Compound	Symmetry	Case	Method	Remark	Theoretical E_gap [eV]	experimental value
BaAg2O4	I4_1/a	-	DFT (PBE)	-	1.02	-
B2AsSb	P-4m2	-	DFT (PBE)	-	0.82	-
HfZr2O6	C2/c	-	HSE06 hybrid DFT	-	5.87	-
CuZn2Ti2F14	P21	-	r²SCAN+U	-	2.03	-
D022 ZrAl3	I4/mmm	-	r2SCAN meta-GGA	-	0.00	ZrAl3 (tetragonal, I4/mmm): band gap 0 eV (a metal, no gap)
W2MoSi6	C2/m	+2.4% uniaxial strain along [001]	DFT (PBE)	-	0.00	-
MnScH4	P4/mmm	-	HSE06 hybrid DFT	-	0.00	-
Ir2NdGe2	I4/mmm	-	r2SCAN meta-GGA	4f levels left out	0.00	-